| Compound | Space group | Theory | Remark | Result |
|---|---|---|---|---|
| Sr2Cu2SeSF2 | P4mm | r2SCAN | signs depend on the cell's orientation | purely electronic Pockels coefficient r51 0.00 pm/V; purely electronic Pockels coefficient r33 -0.17 pm/V; purely electronic Pockels coefficient r13 0.00 pm/V |
| monoclinic Li4PbCrO6 | C2, no. 5 | r²SCAN shifted to the HSE06 gap | - | calculated onset–gap separation (E_onset − E_gap) 0.04 eV; E_onset (direct absorption, α = 10/μm) 2.78 eV; direct optical absorption coefficient α at λ = 589 nm 0.00 per μm; ideal solar cell efficiency for a 0.5 μm thick absorber with direct absorption only 5.2 % |
| glassy Al0.3Mg0.28Si0.27Zr0.15OxNy (N/(N+O) = 0.5) | - | r²SCAN+rVV10 | a learned potential made the glass | isochoric specific heat capacity from harmonic phonons at 500 K 0.854 kJ/(kg K); isochoric specific heat capacity from harmonic phonons at 600 K 0.899 kJ/(kg K) |
| hexagonal Ir2B | P63/mmc, no. 194 | r2SCAN | - | crystal density 18.50 g/cm^3; energy relative to the most stable decomposition products 38 meV per atom; cohesive energy per atom 6.98 eV/atom; density of states at the Fermi level 0.57 per eV per atom |